DFT results

When BaSrCl4 in P4/mmm is calculated with PET-MAD-S 1.6 (machine-learned potential), the formation energy referenced to the Fm-3m phases of SrCl2 and BaCl2 is 6.510 meV per atom.